BaCaZnSn in F-43m / GGA-PBEsol / lowest optical phonon at the zone centre (negative if imaginary) 68.24 cm⁻¹
C6H13Cl2CoN5O4 in P-1 / r2SCAN+rVV10 / formation energy -0.49 eV per atom